Formula  Symmetry  Theory  Remark  Total magnetic moment per formula unit [μB]
NaBaCoH6  P4/nmm  r2SCAN meta-GGA  -  0.00
Be2NaRb3F8  P-3m1, No. 164  DFT (PBE)  -  0.00
Cr3TiS6  R3, No. 146  DFT-LDA  another spin order may be lower  2.00
Pd10Ca2H  Cmm2, No. 35  r2SCAN meta-GGA  -  0.00
Ru2TaHf  Fm-3m, No. 225  r2SCAN meta-GGA  the magnetic order is undecided  0.31
rock-salt CrN  -  WC  other calculations of this phase find no net moment  2.45
CuBiSe2  R-3m, No. 166  r2SCAN meta-GGA  -  0.00
SnAgCe  P6_3mc, No. 186  DFT (PBEsol)  other calculations of this phase find no net moment  0.99